Simulation summary

Calculations on LaIr2 (Fd-3m) with r²SCAN yield an unscreened free-carrier plasma energy ħω_p of 2.58 eV, an energy of the lowest plasmon mode of 12.73 eV, a plasmonic quality factor −ε$_1$/ε$_2$ at 633 nm of 0.60, an α$_s$ (opaque sample) of 35 %, a light transmittance τ$_v$ of a 10 nm layer of 19 % and an average interband ε₂ between 800 and 2500 nm of 64.

Calculations on W5SiB2 (I4/mcm) with r²SCAN yield an unscreened free-carrier plasma energy ħω_p of 5.19 eV, a minimum unscreened plasma energy over polarizations of 5.12 eV, a plasmonic quality factor −ε$_1$/ε$_2$ at 633 nm of 0.70, an α$_s$ (opaque sample) of 30 %, a light transmittance τ$_v$ of a 10 nm layer of 26 % and an energy width ΔE of the hyperbolic window of 0.00 eV.

Calculations on HfTiSi$_2$ (P2$_1$/m, no. 11) with r²SCAN yield an unscreened free-carrier plasma energy ħω_p of 2.66 eV, a minimum unscreened plasma energy over polarizations of 2.59 eV, an energy of the lowest plasmon mode of 18.78 eV, an α$_s$ (opaque sample) of 46 %, a light transmittance τ$_v$ of a 10 nm layer of 27 % and an energy width ΔE of the hyperbolic window of 0.00 eV.

Calculations on HgSbP (P3m1, no. 156) with r2SCAN+rVV10 yield an unscreened free-carrier plasma energy ħω_p of 5.55 eV, a minimum unscreened plasma energy over polarizations of 5.26 eV, an α$_s$ (opaque sample) of 37 %, a light transmittance τ$_v$ of a 10 nm layer of 11 % and an average interband ε₂ between 800 and 2500 nm of 28.

With r²SCAN, we obtain for La$_2$RhN$_3$ (Immm, no. 71) an unscreened free-carrier plasma energy ħω_p of 3.75 eV, a minimum unscreened plasma energy over polarizations of 1.18 eV, an energy of the lowest plasmon mode of 12.38 eV, an α$_s$ (opaque sample) of 59 %, a light transmittance τ$_v$ of a 10 nm layer of 50 % and an energy width ΔE of the hyperbolic window of 1.32 eV.

Calculations on Ag$_4$In (Fdd2, no. 43) with r²SCAN yield an unscreened free-carrier plasma energy ħω_p of 6.60 eV, a plasmonic quality factor −ε$_1$/ε$_2$ at 633 nm of 0.95, an α$_s$ (opaque sample) of 22 %, a light transmittance τ$_v$ of a 10 nm layer of 25 %, an energy width ΔE of the hyperbolic window of 0.00 eV and an average interband ε₂ between 800 and 2500 nm of 45.

With r²SCAN, we obtain for Zr$_2$ZnGa$_3$ (R$\bar{3}$m, no. 166) an unscreened free-carrier plasma energy ħω_p of 3.14 eV, a minimum unscreened plasma energy over polarizations of 3.05 eV, an energy of the lowest plasmon mode of 15.79 eV, an α$_s$ (opaque sample) of 46 %, a light transmittance τ$_v$ of a 10 nm layer of 18 % and an energy width ΔE of the hyperbolic window of 0.00 eV.

Calculations on PdPtAl (P6$_3$/mmc, no. 194) with r²SCAN yield an unscreened free-carrier plasma energy ħω_p of 5.51 eV, a minimum unscreened plasma energy over polarizations of 3.87 eV, an energy of the lowest plasmon mode of 18.46 eV, a plasmonic quality factor −ε$_1$/ε$_2$ at 633 nm of 0.17, an α$_s$ (opaque sample) of 38 % and a light transmittance τ$_v$ of a 10 nm layer of 24 %.